DFT results

crystal & symmetry & case & functional & remark & result \\
\hline
Cr5B3 & I4/mcm & - & vdW-DF-cx & - & magnetic moment 0.0 μB/atom \\
K4ZnAs2 & R-3m & - & r²SCAN+rVV10 & - & rms displacement along one axis at 0 K (K) 0.071 Å; rms displacement along one axis at 0 K (Zn) 0.053 Å; rms displacement along one axis at 0 K (As) 0.054 Å \\
La3Pd3Ge8 & C2/m & - & r2SCAN & - & volume 21 Å³/atom \\
Ta3MoSeS7 & R3m & - & r²SCAN+rVV10 & - & mean Bader charge (Ta) 1.85 e; mean Bader charge (Mo) 1.21 e; mean Bader charge (Se) -0.49 e; mean Bader charge (S) -0.90 e \\
KMn2F6 & Fm-3m & - & r²SCAN+U & - & shear modulus 37 GPa; Young's modulus 97 GPa \\
TiP on β-Ga2O3(001) & - & - & r²SCAN with HSE06 band edges & this method failed its lab check & electron barrier 0.00 eV; hole barrier 4.19 eV \\
Mg4VPt15 & P4/mmm & - & r2SCAN & - & electrons per atom (filled shells, V 3d) 3.8; band centre from the Fermi level (filled shells, V 3d) -2.47 eV; electrons per atom (filled shells, Pt 5d) 9.0; band centre from the Fermi level (filled shells, Pt 5d) -3.45 eV \\
rutile ZnF2 & P4_2/mnm & point defect Al_Zn, at the chemical potential limit most favorable to the defect & r²SCAN with HSE06 band edges & - & formation energy with Fermi level at valence band top (charge +1) -4.37 eV; formation energy with Fermi level at valence band top (charge 0) 1.68 eV \\